Formula & Space group & Functional & Result \\
\hline
hexagonal Ta$_3$Bi$_2$S$_6$ & P6$_3$/mcm & r²SCAN & conventional cell volume 499.0 Å³; number of formula units Z 2; volume per atom 22.68 Å³ \\
monoclinic Cu$_2$Mn & P2$_1$/m & PBEsol & unit cell volume 70.62 Å³; number of formula units Z 2 \\